Computed values

AmSe2At2 (P-1) | r2SCAN+rVV10 | theoretical band gap: 0.0 eV
cotunnite HfO2 (Pnma) | DD-RSH-CAM with spin-orbit coupling | theoretical band gap: 5.6 eV; vs experiment: HfO2 (amorphous): band gap 5.7 eV (electron energy loss spectroscopy)